compound, symmetry, system, theory, remark, result
ZnAl2Se4, I-4, Ni on Zn's site, r2SCAN with HSE06 band edges, -, free-to-bound emission linewidth at 300 K (hole capture in charge state -1) 0.28 eV
orthorhombic Pd2Cu2Ag3, Cmmm, -, r²SCAN, -, formation energy from the elements -0.04 eV per atom
BeZnHg3Te5, Pm, -, WC, -, calculated bandgap 0.00 eV
monoclinic Ti4CO5, C2/m, -, r2SCAN+U, -, Re εr at 633 nm wavelength 1.6; ε″(633 nm) 4.1
tetragonal NbMnAu2, P4/mmm, -, r²SCAN, -, unscreened Drude plasma frequency ħω_p 5.18 eV; unscreened plasma energy (minimum over polarisation directions) 2.80 eV; energy of the lowest-lying plasmon 11.95 eV; −ε′/ε″ (633 nm) 0.32; solar absorptance at zero transmittance 35 %; VLT (10 nm film) 25 %
monoclinic Ba2SrAl2As4, C2/m, -, HSE06, -, calculated direct band gap 0.906 eV
rhombohedral SrPt12B6, R-3m, -, r²SCAN, -, DOS(EF) (with SOC) 0.31 per eV per atom
3R-NbS2, -, -, GFN1-xTB (tight binding), doubtful: it relaxed to a cell whose proportions differ from the given one's by over 8%, lowest zone-center optical phonon frequency (negative if imaginary) 154.9 cm^-1
SrAg2InSn, Imm2, -, r²SCAN, -, ρλ product along the least favorable axis 20.7 ×10⁻¹⁶ Ω m²
monoclinic AgCd(SO4)2, C2/m, -, r²SCAN, -, electron effective mass perpendicular to the bc plane 2.8 m_0; conduction-band effective mass along b 3.4 m_0; electron effective mass along c 27 m_0
CrVO3, R-3, -, r2SCAN+U, -, electric field gradient Vzz at Cr -0.023 ×10²¹ V/m²; Cr-site field-gradient asymmetry parameter 0.00; absolute value of eQV_zz/h at the chromium nucleus 0.083 MHz; highest zero-field quadrupole resonance frequency of the Cr nuclei 0.042 MHz; electric field gradient Vzz at V 7.71 ×10²¹ V/m²; V-site field-gradient asymmetry parameter 0.00
AgIrCl6, C2, -, r2SCAN+rVV10, -, silver phonon band centre 108 cm^-1; iridium phonon band centre 144 cm^-1; chlorine phonon band centre 194 cm^-1